Computed values

HSE06, on r²SCAN's cells gives sodium dithionate (P321) a HSE06 gap pressure coefficient ∂Eg/∂p of 95.6 meV per GPa and a HSE06 band gap volume deformation potential of -2.91 eV.